Compound	Symmetry	System	Method	Result
BaAgCuSe2	Cmme	-	r2SCAN+rVV10	formation energy relative to the convex hull 55 meV/atom; cohesive energy 3.99 eV/atom; calculated density 6.48 g/cc
Sc2Si	Pnma	-	optB86b-vdW	calculated density 3.40 g/cc; energy above the convex hull of competing phases 54 meV/atom; D(EF) 0.56 per eV per atom
Y2IrAuAl4	Amm2	-	r²SCAN	real part ε1 of the complex permittivity for 633 nm light -0.85; imaginary relative permittivity (2nk) at 633 nm 25
V2NiRh3 (010)	Cmmm	terminated by VRh over VRh	r²SCAN	electron work function 4.4 eV